{"compound": "MnCoAl2", "space_group": "Cmcm, No. 63", "method": "r2SCAN", "spin-spiral rotation angle per unit length [° per nm]": 479, "spin-spiral period [angstrom]": 8, "deviation from collinearity of the nearest mutually rotated spins in the spin spiral [degrees]": 66}
{"compound": "HfTi2AgN", "space_group": "P4/mmm, No. 123", "method": "r2SCAN", "ε_2^inter(0.5 eV)": 28, "ε_2^inter(0.75 eV)": 18, "ε_2^inter(1 eV)": 31, "ε_2^inter(1.25 eV)": 28, "ε_2^inter(1.5 eV)": 26, "ε_2^inter(2 eV)": 20}
{"compound": "FeAl2TeO8", "space_group": "Cmmm, No. 65", "system": "temperature: 600 K", "method": "r2SCAN+U", "phonon thermal conductivity [W/(m·K)]": 16, "lattice thermal conductivity κ_l in the absence of isotopic disorder [W/(m·K)]": 17, "lattice thermal conductivity at a grain size of 100 nm [W/(m·K)]": 11, "lattice thermal diffusivity [mm²/s]": 4.2, "volumetric heat capacity at constant volume [MJ/(m³ K)]": 3.89, "anharmonic linewidth/frequency (heat-capacity-weighted, %)": 1.6}
{"compound": "Cu2SiSe3", "space_group": "Cmc21", "method": "HSE06+SOC", "σ_a/τ (undoped, 900 K) [×10¹⁸ per Ω m s]": 0.00020, "intrinsic σ/τ along b at 900 K [×10¹⁸ per Ω m s]": 0.00023, "undoped electrical conductivity over relaxation time along the c axis at 900 K [×10¹⁸ per Ω m s]": 0.00035}
{"compound": "Pd14AlSn", "space_group": "P4/mmm, No. 123", "method": "r2SCAN", "L* (CIELAB colour)": 84, "CIE 1976 a* coordinate": 2, "yellowness (b*)": 4, "C* value in CIELAB color space": 5}
{"compound": "NaLiCu2I4", "space_group": "I-42m", "method": "r2SCAN+rVV10", "conduction-band effective mass [m0]": 0.27}
{"compound": "KCuCl2F", "space_group": "I4/mcm, No. 140", "method": "r2SCAN+U", "principal component of the electric field gradient at the potassium site [×10²¹ V/m²]": 0.63, "K-site field-gradient asymmetry parameter": 0.00, "magnitude of C_Q(K) [MHz]": 0.924, "K NQR frequency ν_NQR (highest line) [MHz]": 0.462, "principal component of the electric field gradient at the copper site [×10²¹ V/m²]": -15.5, "Cu-site field-gradient asymmetry parameter": 0.50}
{"compound": "Cs2BaInBi2", "space_group": "Pmc21", "method": "r2SCAN+rVV10", "magnitude of C_Q(In) [MHz]": 114, "In NQR frequency ν_NQR (highest line) [MHz]": 18.9}